Simulation summary

Tm₅As₂S₄ in P2/m, no. 10 by r²SCAN => shear modulus 52 GPa, Young's modulus 126 GPa
NiMn2V3(PO4)6 in R3 by r²SCAN+U => shear modulus 57 GPa, Young's modulus 149 GPa
Co₃MnO₈ in P6₃mc, no. 186 by r²SCAN+U => shear modulus 90.0 GPa, Young's modulus 228 GPa, Poisson ratio 0.26, density 5.22 g/cm³, hydrostatic bulk modulus 158 GPa, universal anisotropy index 0.12
Nb₄As₃ in Cmcm, no. 63 by r²SCAN => shear modulus 84.5 GPa, Poisson ratio 0.29, density 8.08 g/cm³, hydrostatic bulk modulus 170 GPa, bulk over shear modulus 2.04
Ca₂Ga₂SiO₆(OH)₂ in I-42m, no. 121 by r²SCAN => shear modulus 43.6 GPa, Young's modulus 114 GPa, Poisson ratio 0.30, density 3.53 g/cm³, hydrostatic bulk modulus 95.7 GPa, universal anisotropy index 0.05
Ti₄MnCo₃ in Im-3m, no. 229 by r²SCAN => shear modulus 92 GPa, Young's modulus 231 GPa
La(SeO4)F in C2/m by r²SCAN => shear modulus 16.4 GPa, Young's modulus 44.9 GPa, Poisson ratio 0.37, density 4.18 g/cm³, hydrostatic bulk modulus 54.5 GPa, universal anisotropy index 7.9
Ti₅Ru₄Al in P4/mmm, no. 123 by r²SCAN => shear modulus 100 GPa, Young's modulus 257 GPa, Poisson ratio 0.28, density 7.58 g/cm³, hydrostatic bulk modulus 196 GPa, universal anisotropy index 0.17